{"compound": "YNi3Ge2", "space_group": "C2/m, monoclinic", "method": "r2SCAN", "total magnetic moment per formula unit [μB]": 0.35}
{"compound": "La2O2Te", "space_group": "P-3m1, trigonal", "method": "HSE06", "magnetic moment [μB per formula unit]": 0.00}